Calculations on Cd3PCl3 (P-3m1) (evaluated at temperature T = 300 K) with r2SCAN+rVV10 yield a phonon frequency below which 50% of the heat is carried of 26 cm^-1 and a phonon frequency below which 90% of the heat is carried of 124 cm^-1.

With r²SCAN, we obtain for TmAl3(BO3)4 (R32) (at 300 K) a phonon frequency below which 50% of the heat is carried of 114 cm^-1 and a phonon frequency below which 90% of the heat is carried of 310 cm^-1.

Calculations on GaS (R-3m) (evaluated at temperature T = 600 K) with r2SCAN+rVV10 yield a phonon frequency below which 50% of the heat is carried of 69 cm^-1 and a phonon frequency below which 90% of the heat is carried of 138 cm^-1.

Calculations on PtCr2O8 (C2/m) (at 300 K) with r2SCAN+rVV10 yield a phonon frequency below which 50% of the heat is carried of 54 cm^-1 and a phonon frequency below which 90% of the heat is carried of 204 cm^-1.